Within r²SCAN+rVV10, the PdGe (101)/Ta$_{2}$Si (112) interface is found to have a work per unit area to separate the interface into two free surfaces of 3.37 J/m², a shortest interatomic distance across the interface of 2.50 Å and a ΔΦ (PdGe relative to Ta$_{2}$Si) of 0.91 eV.
the SrSnO$_{3}$ (010)/Bi$_{2}$OS$_{2}$ (001) interface was studied in r²SCAN+rVV10, where its work per unit area to separate the interface into two free surfaces equals 1.32 J/m², its shortest interatomic distance across the interface equals 2.63 Å and its interface dipole potential step ΔV equals -0.22 eV.
Within r²SCAN+rVV10, the ScAl$_{3}$C$_{3}$ (0001)/K$_{2}$SnCl$_{6}$ (111) interface is found to have a work per unit area to separate the interface into two free surfaces of 1.45 J/m² and a shortest interatomic distance across the interface of 2.53 Å.
Within r²SCAN+rVV10, P63/mmc WS2(0001) on Cmc21 Al4CO4(010) is found to have a work per unit area to separate the interface into two free surfaces of 0.241 J/m², a shortest interatomic distance across the interface of 2.99 Å and an interface dipole potential step ΔV of 0.0860 eV.
the MgO (100)/TmN (100) interface was studied in r²SCAN+rVV10, where its work per unit area to separate the interface into two free surfaces equals 0.608 J/m², its shortest interatomic distance across the interface equals 2.59 Å and its interface dipole potential step ΔV equals -0.315 eV.
ZrC (001) (rock salt structure) covered by Cu (001) was studied in r²SCAN+rVV10, where its reversible work per unit area to separate the interface into two free surfaces equals 2.50 J/m², its work of adhesion (lesser of the work of separation and twice the metal surface energy) equals 2.50 J/m², its contact angle (CA) equals 76 deg and its interface distance d$_{int}$ equals 2.24 Å.
P63/mmc Zr(10-11) on F-43m CdS(110) was studied in r²SCAN+rVV10 (remark: this method failed a lab check: work of separation), where its work per unit area to separate the interface into two free surfaces equals 2.92 J/m².
Within r²SCAN+rVV10, the ScAlN$_{2}$ (010) [wurtzite (10-10)]/CdAs$_{2}$O$_{6}$ (10$\bar{1}$2) interface is found to have a work per unit area to separate the interface into two free surfaces of 2.20 J/m², a shortest interatomic distance across the interface of 1.79 Å and an interface dipole potential step ΔV of -2.30 eV.
Within r²SCAN+rVV10, the WO$_{3}$ (001)/HgF$_{2}$ (100) interface is found to have a work per unit area to separate the interface into two free surfaces of 1.66 J/m², a shortest interatomic distance across the interface of 1.93 Å and an interface dipole potential step ΔV of -0.715 eV.
Within r²SCAN+rVV10, the CaZrO$_{3}$ (100)/Bi$_{2}$GeO$_{5}$ (110) interface is found to have a work per unit area to separate the interface into two free surfaces of 1.59 J/m², a shortest interatomic distance across the interface of 2.08 Å and an interface dipole potential step ΔV of 0.70 eV.
Within r²SCAN+rVV10, the hexagonal BN (0001)/B (10$\bar{1}$1) interface is found to have a work per unit area to separate the interface into two free surfaces of 0.547 J/m², a shortest interatomic distance across the interface of 1.72 Å and an interface dipole potential step ΔV of -1.13 eV.
the Rb$_{2}$PtS$_{2}$ (013)/Si (110) interface was studied in r²SCAN+rVV10, where its work per unit area to separate the interface into two free surfaces equals 1.01 J/m², its shortest interatomic distance across the interface equals 2.26 Å and its interface dipole potential step ΔV equals -2.65 eV.
Within r²SCAN+rVV10, P-31m CaSb2O6(11-20) on P42/mnm SnO2(100) is found to have a work per unit area to separate the interface into two free surfaces of 1.56 J/m², a shortest interatomic distance across the interface of 1.95 Å and an interface dipole potential step ΔV of -0.212 eV.
the B$_{6}$As (10$\bar{1}$1)/RbI (100) interface was studied in r²SCAN+rVV10, where its work per unit area to separate the interface into two free surfaces equals 0.49 J/m², its shortest interatomic distance across the interface equals 2.27 Å and its interface dipole potential step ΔV equals 1.96 eV.
the Sc$_{2}$O$_{2}$S (0001)/cubic GeTe (100) interface was studied in r²SCAN+rVV10, where its work per unit area to separate the interface into two free surfaces equals 0.38 J/m², its shortest interatomic distance across the interface equals 3.16 Å and its interface dipole potential step ΔV equals 0.13 eV.
Fm-3m LiF(100) on Fm-3m BaO(100) was studied in r²SCAN+rVV10, where its work per unit area to separate the interface into two free surfaces equals 0.647 J/m², its shortest interatomic distance across the interface equals 2.02 Å and its interface dipole potential step ΔV equals 0.995 eV.
Within r²SCAN+rVV10, the ZnCN$_{2}$ (110)/NaErS$_{2}$ (0001) interface is found to have a work per unit area to separate the interface into two free surfaces of 0.41 J/m², a shortest interatomic distance across the interface of 2.38 Å and an interface dipole potential step ΔV of 1.76 eV.
Within r²SCAN+rVV10, the AlAs (110)/InSb (110) interface is found to have a work per unit area to separate the interface into two free surfaces of 0.65 J/m², a shortest interatomic distance across the interface of 2.67 Å and an interface dipole potential step ΔV of 0.21 eV.
the Mo$_{3}$Si (100)/BaTiF$_{6}$ (01$\bar{1}$2) interface was studied in r²SCAN+rVV10 (remark: this method failed a lab check: work of separation), where its work per unit area to separate the interface into two free surfaces equals 0.69 J/m².
the W$_{2}$B (001)/Sr$_{4}$As$_{2}$O (001) interface was studied in r²SCAN+rVV10 (remark: this method failed a lab check: work of separation), where its work per unit area to separate the interface into two free surfaces equals 1.33 J/m².
Within r²SCAN+rVV10, the InSe (0001) [P$\bar{6}$m2]/BaMg$_{2}$P$_{2}$ (0001) interface is found to have a work per unit area to separate the interface into two free surfaces of 0.335 J/m², a shortest interatomic distance across the interface of 2.85 Å and an interface dipole potential step ΔV of 0.181 eV.
Within r²SCAN+rVV10, Im-3m Nb(111) on Pm-3m HoMg(111), fit 4 is found to have a work per unit area to separate the interface into two free surfaces of 3.05 J/m², a shortest interatomic distance across the interface of 2.80 Å and a ΔΦ (Nb relative to HoMg) of 1.06 eV.
the La$_{2}$Sn$_{2}$O$_{7}$ (100)/CdO (100) interface was studied in r²SCAN+rVV10, where its work per unit area to separate the interface into two free surfaces equals 1.18 J/m², its shortest interatomic distance across the interface equals 2.10 Å and its interface dipole potential step ΔV equals -0.118 eV.
Within r²SCAN+rVV10, Fm-3m KF(100) on Pa-3 FeS2(100) is found to have a work per unit area to separate the interface into two free surfaces of 0.271 J/m², a shortest interatomic distance across the interface of 3.37 Å and an interface dipole potential step ΔV of -0.324 eV.